Simulation summary

crystal  symmetry  system  theory  remark  result
C10H12CoNO7P  P-1, No. 2  -  r2SCAN+rVV10  -  elastic tensor component C24 -11.6 GPa; elastic tensor component C25 4.9 GPa; elastic tensor component C26 0.3 GPa; elastic tensor component C34 -18.7 GPa; elastic tensor component C35 7.2 GPa; elastic tensor component C36 -1.0 GPa
DyPtGa intermetallic  Pnma, No. 62  -  r2SCAN  -  bulk modulus K 125 GPa
α-NaSbS2  -  holes  r2SCAN + spin-orbit coupling  -  Seebeck coefficient at 300 K and a carrier concentration of 1e+18 cm⁻³ 388 μV K⁻¹; Seebeck coefficient at 300 K and a carrier concentration of 1e+19 cm⁻³ 200 μV K⁻¹; Seebeck coefficient at 300 K and a carrier concentration of 1e+20 cm⁻³ 66 μV K⁻¹; Seebeck coefficient at 300 K and a carrier concentration of 1e+21 cm⁻³ 33 μV K⁻¹
LaV2Fe9 intermetallic  R-3m, No. 166  -  r2SCAN + spin-orbit coupling  -  spin magnetization 1.10 T
ordered MgTe0.5Se0.5  Cm, No. 8  -  r2SCAN+rVV10 and r2SCAN  -  maximum longitudinal piezoelectric coefficient e_33* 0.25 C/m2; maximum longitudinal piezoelectric strain coefficient 5.5 pC/N; max. piezo charge constant d (shear mode) 9.3 pC/N; magnitude of the hydrostatic piezoelectric coefficient d_h 0.3 pC/N; longitudinal piezoelectric g constant maximised over direction 85.3 mV m/N; square of the maximum thickness-mode electromechanical coupling factor 1.3 %
thallium strontium mercury bromide (Tl2SrHgBr6)  R3, No. 146  -  r2SCAN + spin-orbit coupling  -  energy separation of the spin-split valence bands 91 meV; spin splitting of the conduction band 0.00 meV
CuAu(101)/RuO2(100) (rutile type) interface  -  -  r2SCAN+rVV10  -  work of separation 1.55 J/m2; work of adhesion (lesser of the work of separation and twice the metal surface energy) 1.55 J/m2; wetting angle 84 °; metal–substrate distance 1.59 angstrom
TiNbRhIr intermetallic  I-4m2, No. 119  -  r2SCAN  -  ρ × λ (worst axis) 9.12 ×10⁻¹⁶ Ω m²
TiNi2Pb intermetallic  Fm-3m, No. 225  at the lattice parameters of TiNi2Sn  optB88-vdW  -  net magnetization 0.00 μ_B/atom
chromium niobium sulfide (CrNb2S6)  C2/m, No. 12  -  r2SCAN+rVV10  -  Fermi-level density of states 0.29 per eV per atom
CrMnPt4Al2  P4mm  -  HSE06  doubtful: it includes the strain energy of another functional's geometry  formation energy from the elements -0.92 eV atom⁻¹
beta-Li3VO4  -  -  r2SCAN  -  Fröhlich coupling constant α for electrons 7.79; average ħω_LO 88 meV